First-principles data

DFT (r2SCAN) run on monoclinic Ga₂ZnMg₈ (C2/m) finished: formation enthalpy = -0.08 eV/atom
r2SCAN+rVV10 run on rhombohedral Ga₂HgI₂ (R-3m) finished: formation enthalpy = -0.21 eV/atom
DFT (r2SCAN) run on orthorhombic Ga₂Ni₃Ge (Pmma) finished: formation enthalpy = -0.36 eV/atom
hybrid DFT (HSE06) run on RuZnGaAl (F-43m) finished: formation enthalpy = -0.17 eV/atom
r2SCAN+U run on rhombohedral Ti₂MnZnO₆ (R3) finished: formation enthalpy = -2.75 eV/atom
DFT (r2SCAN) run on orthorhombic BiIn₃S₂SeTe₃ (Imm2) finished: formation enthalpy = -0.25 eV/atom
DFT (LDA) run on tetragonal Sc₄AsS₃ (I4/mmm) finished: formation enthalpy = -2.06 eV/atom
r2SCAN+U run on monoclinic TiNiSiO₅ (Cc) finished: formation enthalpy = -2.65 eV/atom
DFT (r2SCAN) run on monoclinic Co₂TiScSi₂ (P2₁/m) finished: formation enthalpy = -0.76 eV/atom
DFT (PBEsol) run on NaInGa4Se8 (P-42m) finished: formation enthalpy = -0.61 eV/atom
DFT (r2SCAN) run on monoclinic SnPdTeSe₃ (P2₁) (remark: doubtful: it includes the strain energy of another functional's geometry) finished: formation enthalpy = -0.20 eV/atom
r2SCAN+U run on triclinic Fe₃TiSb₂P₆O₂₄ (P1) finished: formation enthalpy = -2.26 eV/atom
DFT (r2SCAN) run on monoclinic BeBaSiO₄ (Cm) finished: formation enthalpy = -3.18 eV/atom
DFT (r2SCAN) run on cubic IrPbNaH₆ (F-43m) finished: formation enthalpy = -0.22 eV/atom
r2SCAN+U+rVV10 run on CaFe2Br8 (C2/m) finished: formation enthalpy = -1.06 eV/atom
r2SCAN+rVV10 run on rhombohedral PtY₂Te (R-3m) finished: formation enthalpy = -1.41 eV/atom